Simulation summary

Calculations on Ir2CuB2 (I4/mmm) with r2SCAN yield a ΔE_hull of 33 meV/atom, an E_coh of 6.30 eV/atom, a DOS at E_F of 0.30 per eV per atom, a bare linear specific-heat coefficient γ_b of 3.50 mJ/(mol K²), a ρ of 14.41 g/cm³ and a spin-orbit-corrected formation energy per atom of -0.190 eV/atom.
With r2SCAN, we obtain for MgAu4Zn2In (R-3m) a ΔE_hull of 58 meV/atom, an E_coh of 2.88 eV/atom, a DOS at E_F of 0.26 per eV per atom, a bare linear specific-heat coefficient γ_b of 4.88 mJ/(mol K²), a ρ of 12.77 g/cm³ and a spin-orbit-corrected formation energy per atom of -0.290 eV/atom.
With r2SCAN, we obtain for RbBa2OsO6 (P21/c, #14) a ΔE_hull of 37 meV/atom, an E_coh of 5.08 eV/atom, a DOS at E_F of 0.22 per eV per atom, a bare linear specific-heat coefficient γ_b of 5.1 mJ/(mol K²), a ρ of 6.26 g/cm³ and a spin-orbit-corrected formation energy per atom of -2.086 eV/atom.
Calculations on NaMnCl5 (C2/c, #15) with r2SCAN+U+rVV10 yield a ΔE_hull of 74 meV/atom, a DOS at E_F of 0.25 per eV per atom, a bare linear specific-heat coefficient γ_b of 4.20 mJ/(mol K²) and a ρ of 2.65 g/cm³.